Calculated properties

## ZrTe2S6 (C2/m, monoclinic), ε_biax = -3% in the (001) plane
r²SCAN0 results
theoretical smallest direct gap: 2.082 eV

## MgLi2GeS4 (I-42m), on the lattice of MgLi2SnS4
r²SCAN results
theoretical smallest direct gap: 2.818 eV

## Ga2AsSb (Cm), +1.5% uniaxial strain along [100]
HSE06 results
theoretical smallest direct gap: 0.673 eV
experiment: unstrained GaAs0.5Sb0.5 (alloy, F-43m): band gap 0.81 eV

## Cd2Zn4S5Te (P3), on the lattice of Mg2Zn4S5Te
evGW0@r²SCAN results
theoretical smallest direct gap: 3.131 eV